Simulation summary

## As1 Ga6 N3 P2 in C222, no. 21, substitutional Hg impurity at the Ga site (site 2 of 2), x_Hg = 8.33%
HSE06 results
computed ε(lowest unoccupied) − ε(highest occupied): 0.430 eV
net spin magnetisation per cell: 1 μ_B
largest atomic spin magnetic moment: 0.197 μ_B

## Hg3ZnS4 in P-43m
PBEsol results
computed ε(lowest unoccupied) − ε(highest occupied): 0.019 eV

## monoclinic GdNbO$_{4}$, substitutional Re impurity at the Nb site, x_Re = 12.5%
HSE06 results
computed ε(lowest unoccupied) − ε(highest occupied): 2.466 eV
net spin magnetisation per cell: 58 μ_B
largest atomic spin magnetic moment: 6.946 μ_B

## At2 Cd1, neutral At antisite on the Cd site in a sheet, 36-atom supercell
HSE12 results
computed ε(lowest unoccupied) − ε(highest occupied): 1.348 eV
net spin magnetisation per cell: 3 μ_B
largest atomic spin magnetic moment: 1.244 μ_B

## Al5 Ga3 N7 P1 in P3m1, no. 156, substitutional Cd impurity at the Al site (site 1 of 5), 1-in-15 replacement
HSE03 results
computed ε(lowest unoccupied) − ε(highest occupied): 0.000 eV

## Ga4PAs2Sb in Pm, neutral Ga vacancy (next to 3 As and 1 Sb), 32-atom cell
optB86b-vdW results
computed ε(lowest unoccupied) − ε(highest occupied): 0.000 eV

## Al1 B3 N4 in R3m, no. 160, substitutional As impurity at the N site (site 2 of 4), x_As = 25%
r2SCAN results
computed ε(lowest unoccupied) − ε(highest occupied): 0.000 eV